Simulation summary

[PBE+D3(BJ)] MoS8W3 in No. 44: cell volume V = 417.1 Å³, number of formula units Z = 2
[DFT (PBEsol)] Ba3Pb2S8Sr in No. 5: cell volume V = 808.3 Å³, number of formula units Z = 2
[DFT (r2SCAN)] AlB2-type MgB2 in P6/mmm: cell volume V = 28.62 Å³, number of atoms in the cell = 3, volume per atom = 9.541 Å³
[DFT (r2SCAN)] PdZn in Cmmm: cell volume V = 279.6 Å³, number of formula units Z = 10
[DFT (r2SCAN)] Co2Ga2Ge2Ni3Zn2 in No. 71: cell volume V = 279.2 Å³, number of atoms in the cell = 22
[DFT (PBE)] AsCa2 in No. 139: cell volume V = 331.2 Å³, number of atoms in the cell = 12
[DFT (r2SCAN)] Co2Ge2Mg in No. 139: cell volume V = 147.0 Å³, number of formula units Z = 2
[PET-OMat-S (machine-learned potential)] GeSbScSe4 in No. 119: cell volume V = 353.9 Å³, number of atoms in the cell = 14
[DFT (r2SCAN)] ferroelectric CsH2O4P: cell volume V (16 atoms) = 234.7 Å³
[DFT (PBEsol)] GdTi2Mn3 in P4/mmm (remark: not the ground state): cell volume V = 88.87 Å³, number of atoms in the cell = 6
[DFT (r2SCAN)] C3CaGa in No. 166: cell volume V (hexagonal axes) = 416.7 Å³, number of atoms in the cell = 30
[r2SCAN+U+rVV10] Pb2Mn3Se3Br4 in C2/m: cell volume V = 621.8 Å³, number of atoms in the cell = 24
[r2SCAN+rVV10] MnO4Se in No. 63: cell volume V = 307.2 Å³, number of atoms in the cell = 24
[r2SCAN+rVV10] AuOSb in No. 2: cell volume V (Z = 24) = 1375 Å³
[DFT (r2SCAN)] Hf2MgSi2 in No. 71: cell volume V = 173.8 Å³, number of atoms in the cell = 10, volume per atom = 17.38 Å³
[r2SCAN+D3] Ba4Ru3O10 in Cmce: cell volume V = 994.2 Å³, number of formula units Z = 4, volume per atom = 14.62 Å³
[r2SCAN+rVV10] Cl6Cs2LiTl in No. 225: cell volume V = 1102 Å³, number of atoms in the cell = 40
[PET-OMat-S (machine-learned potential)] CSi3 in No. 156: cell volume V = 59.04 Å³, number of atoms in the cell = 4
[PBE+D3(BJ)] GeSe6Sn2 in No. 162: cell volume V (Z = 1) = 221.8 Å³, volume per atom = 24.65 Å³
[HISS] Bi4Ir4Se3Te in No. 146: cell volume V (hexagonal axes) = 766.4 Å³, number of atoms in the cell = 36
[DFT (PBEsol)] IrNiSi in No. 216: cell volume V = 165.4 Å³, number of formula units Z = 4
[DFT (r2SCAN)] HfS in I41md: cell volume V = 136.9 Å³, number of atoms in the cell = 8
[DFT (PBEsol)] Al2Th3 in No. 127: cell volume V = 263.8 Å³, number of atoms in the cell = 10, volume per atom = 26.38 Å³
[DFT-LDA] Ge5SSeTe3 in No. 8: cell volume V (20 atoms) = 473.9 Å³